{"formula": "CsBeBr3 (cesium beryllium bromide)", "sg": "No. 36", "xc": "PBEsol", "unit cell volume [Å³]": 656.1, "number of formula units Z": 4}
{"formula": "Pt2Ni2GeSi", "sg": "No. 99", "xc": "r2SCAN", "unit cell volume (6 atoms) [Å³]": 78.66}
{"formula": "MgCdHgSe3", "sg": "P3m1", "xc": "PBEsol", "unit cell volume (Z = 1) [Å³]": 166.7}
{"formula": "BaSc3Al8 intermetallic", "sg": "No. 156", "xc": "OFR2", "unit cell volume [Å³]": 233.7, "number of atoms in the cell": 12}